According to r2SCAN+D3(BJ), tetragonal TaRu3Si2 (space group P4/mmm, #123) has a unit cell volume (6 atoms) of 79.54 Å³. According to r2SCAN+U, monoclinic Ni3Co3Te2O16 (space group Cm, #8) has a unit-cell volume of 493.0 Å³ and a number of atoms in the cell of 48. According to r2SCAN+rVV10, orthorhombic MgSn2Sb2 (space group Cmc21, #36) has a volume of the unit cell of 569.4 Å³ and a number of formula units Z of 4. According to PBEsol, tetragonal Fe7Pt (space group I4/mmm, #139) has a unit-cell volume (16 atoms) of 188.8 Å³. At the PBEsol level, orthorhombic TaVN2 (space group Imm2, #44) shows a unit cell volume of 77.05 Å³ and a number of atoms in the cell of 8. According to PBEsol, Ti3WAl2 (space group P4/mmm) has a volume of the conventional unit cell of 94.79 Å³, a number of atoms in the cell of 6 and a volume per atom of 15.80 Å³. According to r2SCAN, PtBi2 (space group Pbca) has a cell volume V of 631.0 Å³ and a number of atoms in the cell of 24. According to PBEsol, triclinic HgZn4TeS4 (space group P1, #1) has a unit cell volume of 218.0 Å³ and a number of formula units Z of 1.